When ScMn4Al8 [I4/mmm] is calculated with DFT-r2SCAN, the N_3d(EF) of Sc in states/(eV·Sc atom) is 0.34, the N_3d(EF) of Mn in states/(eV·Mn atom) is 0.48 and the N_3p(EF) of Al in states/(eV·Al atom) is 0.11.